According to rev-vdW-DF2, Hf4ZrN5 (Immm) has a cell volume of 232.6 Å³ and a number of formula units Z of 2.

At the GGA-PBEsol level, In2BaP2 (P63/mmc, no. 194) shows a cell volume (Z = 2) of 272.3 Å³.

According to GGA-PBE, Hg2CsBr5 (P21/m, no. 11) has a cell volume of 645.1 Å³ and a number of formula units Z of 2.

According to r²SCAN, CoThSi3 (I4mm, no. 107) has a cell volume of 163.2 Å³ and a number of formula units Z of 2.

At the r2SCAN+D3(BJ) level, Al2GaIn2As5 (I-4m2, no. 119) shows a cell volume of 492.2 Å³, a number of formula units Z of 2 and a volume per atom of 24.61 Å³.

According to r2SCAN+rVV10, RuPdSi2 (Pmc21) has a cell volume (Z = 2) of 111.0 Å³.

At the PET-OMat-S (machine-learned potential) level, TiZr5N (Cm, no. 8) shows a cell volume (Z = 2) of 276.8 Å³.

At the GGA-PBEsol level, Fe2SmSi2 (I4/mmm, no. 139) shows a cell volume of 148.9 Å³ and a number of atoms in the cell of 10.

According to r2SCAN+rVV10, Th3P4 (I-43d) has a cell volume (Z = 4) of 646.5 Å³ and a volume per atom of 23.09 Å³.

At the r²SCAN level, ZnCuAgGeTe4 (I-4, no. 82) shows a cell volume (16 atoms) of 461.8 Å³.

According to r²SCAN, In2Ga2PAs3 (R3m) has a cell volume (hexagonal axes) of 598.6 Å³, a number of formula units Z of 3 and a volume per atom of 24.94 Å³.

At the LDA level, GeBiSb3Te7 (P3m1) shows a cell volume (Z = 1) of 368.3 Å³.